Computed values

Compound, Symmetry, Functional, Density [g/cm3], E_compound − E_competing phases [meV per atom], Energy of cohesion [eV/atom], Density of states at the Fermi level [per eV per atom]
Cu3Li, No. 194, DFT (r2SCAN), 7.10, 29, 3.32, 0.23
GaPtSc, No. 62, DFT (r2SCAN), 9.93, -67, 5.33, 0.43